Computed values

compound & symmetry & functional & spectral reflectance R(λ) at 450 nm [%] & spectral reflectance R(λ) at 550 nm [%] & spectral reflectance R(λ) at 633 nm [%] & spectral reflectance R(λ) at 650 nm [%] \\
\hline
ZrRuAl$_{5}$ & P4/mmm & r2SCAN & 43 & 48 & 54 & 53 \\
Ba$_{2}$Ag$_{5}$In$_{5}$ & Pmmm & r2SCAN & 61 & 67 & 66 & 65 \\
Pu$_{3}$PbH & Pm-3m & r2SCAN & 45 & 52 & 54 & 54 \\
SrRuPdGe$_{2}$ & I-4m2 & r2SCAN & 46 & 43 & 46 & 46 \\
ScCo2B2C & I4/mmm & r2SCAN & 48 & 59 & 60 & 59 \\
Ni$_{2}$ZnGa & P4/mmm & r2SCAN & 39 & 48 & 54 & 56 \\
Y$_{4}$Pt$_{2}$Ga$_{5}$ & P2/m & r2SCAN & 51 & 54 & 59 & 60 \\
SrCu$_{2}$ & P6/mmm & r2SCAN & 49 & 51 & 53 & 54 \\
ScPd$_{4}$Au$_{3}$ & I4/mmm & r2SCAN & 62 & 58 & 60 & 61 \\
Fe$_{3}$In$_{2}$S$_{2}$ & R-3m & r2SCAN & 40 & 44 & 45 & 46 \\
Pr$_{2}$Zn$_{5}$Sn & Cmcm & r2SCAN & 53 & 49 & 50 & 52 \\
Ti$_{4}$Mo$_{3}$Pt & Pmmm & r2SCAN & 52 & 56 & 59 & 60 \\
RuCuSn$_{4}$ & I4/mcm & r2SCAN & 58 & 56 & 53 & 52 \\
Hf$_{3}$Se$_{4}$ & C2/m & r2SCAN & 24 & 24 & 38 & 43 \\
MnFeIr$_{6}$ & P4/mmm & r2SCAN & 71 & 70 & 71 & 71 \\
Sr$_{2}$Mg$_{5}$In$_{5}$ & Pmmm & r2SCAN & 68 & 67 & 69 & 69 \\
Sc$_{2}$MgAl & P4/mmm & r2SCAN & 52 & 55 & 57 & 59 \\
La$_{8}$P$_{3}$Te$_{4}$Se & R-3m & r2SCAN+rVV10 & 26 & 23 & 14 & 13 \\
Ti$_{2}$MoZn & P4/mmm & r2SCAN & 57 & 52 & 51 & 52 \\
TiNb5 & Cmmm & r2SCAN & 54 & 52 & 56 & 58 \\
Zr3Ni7P4 & C2/m & r2SCAN & 47 & 50 & 51 & 51 \\
ScAg$_{3}$ & Pmmn & r2SCAN & 40 & 52 & 58 & 58 \\
AgHg2InSe4 & I-42m & r2SCAN+rVV10 & 27 & 33 & 31 & 30 \\
LaCu$_{5}$P$_{3}$ & Cmcm & r2SCAN & 48 & 53 & 46 & 45 \\
Y$_{2}$PtSi$_{3}$ & P6/mmm & r2SCAN & 46 & 50 & 52 & 52 \\
MgRhAl$_{4}$ & Pmma & r2SCAN & 67 & 63 & 61 & 61 \\
TaCoSi & P2$_{1}$/m & r2SCAN & 51 & 54 & 55 & 56 \\
ordered CaNi$_{2}$Ge$_{0.5}$Si$_{1.5}$ & P-4m2 & r2SCAN & 44 & 56 & 64 & 66 \\
CoAuAl$_{2}$ & P4/mmm & r2SCAN & 53 & 50 & 55 & 55 \\
GaAl$_{5}$ & Cmmm & r2SCAN & 91 & 90 & 88 & 87 \\
CaC2-type lanthanum carbide & - & r2SCAN & 7 & 62 & 85 & 86 \\
Pt$_{5}$CuZn$_{6}$ & P2/m & r2SCAN & 52 & 58 & 61 & 62 \\